Simulation summary

AuFe$_{4}$Cu$_{3}$O$_{8}$ (#166) | PBE0 | unit cell volume (hexagonal axes) 561.1 Å³ | number of atoms in the cell 48
Ba2CoIr3Cu2 (Pm) | DFT-HSE06 | unit cell volume (8 atoms) 180.2 Å³
In$_{2}$Si$_{4}$O$_{9}$ (#176) | DFT-r2SCAN | unit cell volume (Z = 2) 372.0 Å³
Al3NPAs (Imm2) | DFT-PBEsol | unit cell volume 204.6 Å³ | number of atoms in the cell 12
Al$_{3}$Hf$_{2}$C$_{3}$N (#194) | DFT-PBE | unit cell volume 209.5 Å³ | number of formula units Z 2
B20 iron germanide | LAK | unit cell volume 114.0 Å³ | number of atoms in the cell 8
ordered Hf$_{0.5}$Zr$_{0.5}$O$_{2}$ (#88) | DFT-PBEsol | unit cell volume (24 atoms) 262.7 Å³ | volume per atom 10.94 Å³
PdMo (#51) | DFT (LDA) | unit cell volume 57.40 Å³ | number of atoms in the cell 4 | volume per atom 14.35 Å³
Hg2SSe (P3m1) | SevenNet-0 (machine-learned potential) | unit cell volume 115.8 Å³ | number of formula units Z 1
CaLi$_{2}$OTe (#123) | DFT-PBEsol | unit cell volume 85.12 Å³ | number of formula units Z 1
KNaCu2Te2 (P-3m1) | DFT-PBEsol | unit cell volume 153.3 Å³ | number of atoms in the cell 6
InAgCs$_{2}$Br$_{2}$Cl$_{4}$ (#139) | DFT-PBEsol | unit cell volume (20 atoms) 590.0 Å³
CdCu$_{2}$GeTeS$_{3}$ (#8) | DFT-HSE06 | unit cell volume 353.4 Å³ | number of atoms in the cell 16 | volume per atom 22.09 Å³
VRb$_{3}$O$_{3}$F$_{2}$ (#42) | PBE+U | unit cell volume 1490 Å³ | number of formula units Z 8
CdPt$_{3}$O$_{6}$ (#65) | DFT-r2SCAN | unit cell volume (20 atoms) 236.7 Å³
Mo2SiO8 (P2/c) | DFT-HSE06 | unit cell volume (Z = 2) 230.1 Å³
SnNaSb (#186) | r2SCAN+rVV10 | unit cell volume (6 atoms) 194.6 Å³
FeTiAs (#189) | PET-OMat-S (machine-learned potential) | unit cell volume (9 atoms) 122.6 Å³ | volume per atom 13.62 Å³
ZnKP (#194) | r2SCAN+rVV10 | unit cell volume 142.2 Å³ | number of formula units Z 2 | volume per atom 23.70 Å³
PaInRa$_{2}$O$_{6}$ (#164) | DFT-r2SCAN | unit cell volume (Z = 3) 513.9 Å³
TaLaBa$_{2}$S$_{6}$ (#148) | DFT-r2SCAN | unit cell volume (hexagonal axes, 30 atoms) 816.0 Å³ | volume per atom 27.20 Å³
CuRu$_{4}$Ti$_{5}$ (#83) | PET-MAD-S 1.6 (machine-learned potential) | unit cell volume 145.4 Å³ | number of atoms in the cell 10 | volume per atom 14.54 Å³
Ga$_{5}$AuMg$_{3}$ (#189) | DFT-r2SCAN | unit cell volume 162.9 Å³ | number of formula units Z 1
CaYScO4 (Pnma) | DFT-r2SCAN | unit cell volume (Z = 4) 355.9 Å³